Computed values

Within r2SCAN+rVV10 shifted to the HSE06 gap, monoclinic Mg₃(TeO₃)₂Br₂ in C2/m is found to have a long-wavelength index of refraction of 1.88, a high-frequency relative permittivity of 3.52, an optical constant n at 589 nm of 1.92, a birefringence in the long-wavelength limit of 0.115, a birefringence at a wavelength of 589 nm of 0.141 and a Vd of 26.
trigonal (NH₄)₂ReF₆ in P3̄m1 was studied in r2SCAN+rVV10 shifted to the HSE06 gap, where its long-wavelength index of refraction equals 1.54, its high-frequency relative permittivity equals 2.38, its optical constant n at 589 nm equals 1.55, its birefringence in the long-wavelength limit equals 0.007, its birefringence at a wavelength of 589 nm equals 0.007 and its Vd equals 72.
Within r2SCAN+rVV10 shifted to the HSE06 gap, triclinic C₁₃H₂₁BrN₂O in P1̄ is found to have a long-wavelength index of refraction of 1.70, a high-frequency relative permittivity of 2.90, an optical constant n at 589 nm of 1.74, a birefringence in the long-wavelength limit of 0.224, a birefringence at a wavelength of 589 nm of 0.254 and a Vd of 28.
Within r2SCAN shifted to the HSE06 gap with spin–orbit coupling, CaBi2S4 in R-3m is found to have a long-wavelength index of refraction of 3.16, a high-frequency relative permittivity of 9.95, an optical constant n at 589 nm of 3.74, a birefringence in the long-wavelength limit of 0.278, a birefringence at a wavelength of 589 nm of 0.503 and a lowest photon energy with direct absorption coefficient α_dir ≥ 1 μm⁻¹ of 1.25 eV.
Within r2SCAN shifted to the HSE06 gap with spin–orbit coupling, rhombohedral PaHTeSe in R3m is found to have a long-wavelength index of refraction of 3.20, a high-frequency relative permittivity of 10.2, an optical constant n at 589 nm of 4.51, a birefringence in the long-wavelength limit of 0.291, a birefringence at a wavelength of 589 nm of 1.015 and a lowest photon energy with direct absorption coefficient α_dir ≥ 1 μm⁻¹ of 1.77 eV.
Within r2SCAN shifted to the HSE06 gap, monoclinic Ra₂Pb₃O₈ (radium lead oxide) in C2/m is found to have a long-wavelength index of refraction of 2.05, a high-frequency relative permittivity of 4.21, an optical constant n at 589 nm of 2.15, a birefringence in the long-wavelength limit of 0.060, a birefringence at a wavelength of 589 nm of 0.063 and a lowest photon energy with direct absorption coefficient α_dir ≥ 1 μm⁻¹ of 2.78 eV.
Within r2SCAN+rVV10 shifted to the HSE06 gap, monoclinic Lu₂Br₃ (lutetium bromide) in C2/m is found to have a long-wavelength index of refraction of 2.48, a high-frequency relative permittivity of 6.16, an optical constant n at 589 nm of 3.05, a birefringence in the long-wavelength limit of 0.052, a birefringence at a wavelength of 589 nm of 0.916 and a lowest photon energy with direct absorption coefficient α_dir ≥ 1 μm⁻¹ of 1.61 eV.
trigonal La₃Ga₂CrO₉ (lanthanum gallium chromium oxide) in P3̄m1 was studied in r2SCAN+U shifted to the HSE06 gap, where its long-wavelength index of refraction equals 2.14, its high-frequency relative permittivity equals 4.57, its optical constant n at 589 nm equals 2.19, its birefringence in the long-wavelength limit equals 0.001, its birefringence at a wavelength of 589 nm equals 0.001 and its Vd equals 34.